{"compound": "tetragonal ScCo₂Sn", "space_group": "I4/mmm", "method": "DFT-r2SCAN", "net moment per formula unit [μB]": 0.6}
{"compound": "Sr3Ge2O7", "space_group": "I4/mmm", "method": "DFT-r2SCAN", "net moment per formula unit [μB]": 0.00}